Computed values

| crystal | symmetry | functional | result |
|---|---|---|---|
| hexagonal AcGe2 | P6/mmm | GGA-PBE | unit cell volume 79.98 Å³; number of formula units Z 1 |
| MgRh2Zn3 | P21/m | r²SCAN | unit cell volume 168.7 Å³; number of formula units Z 2; volume per atom 14.06 Å³ |
| BaRh2O6 | P-31m | r²SCAN | unit cell volume 132.4 Å³; number of formula units Z 1 |
| rhombohedral ordered HgSe0.6Te0.4 | R3m | r²SCAN | unit cell volume (hexagonal axes) 956.9 Å³; number of atoms in the cell 30 |
| tetragonal LiGaO2 (lithium metagallate) | I4_1/amd | GGA-PBEsol | unit cell volume (16 atoms) 139.2 Å³; volume per atom 8.701 Å³ |
| cubic PdSr | Pm-3m | r²SCAN | unit cell volume (Z = 1) 50.86 Å³ |
| orthorhombic Ag2CrO4 (disilver chromate) | Cmcm | GGA-PBEsol | unit cell volume 376.4 Å³; number of formula units Z 4; volume per atom 13.44 Å³ |
| monoclinic Ga2Li2SeTe3 | C2 | GGA-PBEsol | unit cell volume 444.5 Å³; number of formula units Z 2; volume per atom 27.78 Å³ |